Calculated properties

monoclinic V2WO8 in Cm by r²SCAN -> cell volume (22 atoms) 285.6 Å³, volume per atom 12.98 Å³
trigonal CsAgTeCl6 in P312 by GGA-PBEsol -> cell volume (9 atoms) 311.5 Å³